* TaMo2N3 (tantalum molybdenum nitride) (space group P-6m2, no. 187): DFT (r2SCAN) unit-cell volume 122.8 Å³, number of atoms in the cell 12, volume per atom 10.23 Å³